First-principles data

| Crystal | Symmetry | Method | Result |
|---|---|---|---|
| Al$_2$Cu$_4$Rh$_4$Nb$_3$Ti$_3$ | Fmm2 | r2SCAN | unit cell volume 942.7 Å³; number of formula units Z 4 |
| magnesium beryllium silicide MgBeSi | P6$_3$/mmc | PBE | volume of the unit cell (6 atoms) 93.48 Å³ |
| Lu$_2$SbTe | P4/mmm | LDA | unit-cell volume (Z = 1) 102.9 Å³ |
| LaSn2 | I41/amd | LDA | conventional cell volume 348.8 Å³; number of atoms in the cell 12 |
| intermetallic Rh$_2$CoAl | Fm-3m | PBEsol | unit cell volume 204.9 Å³; number of atoms in the cell 16 |
| lead hafnium zirconium oxide Pb$_2$HfZrO$_6$ | I4/m | SevenNet-l3i5 (machine-learned potential) | cell volume 287.8 Å³; number of atoms in the cell 20 |
| Ga$_4$Si$_3$GeTe$_4$ | Cm | vdW-DF | cell volume (24 atoms) 729.2 Å³; volume per atom 30.38 Å³ |
| Sn$_2$Mg$_2$SiO$_8$ | C2/m | rigid-ion Morse (force field) | unit-cell volume 302.2 Å³; number of formula units Z 2 |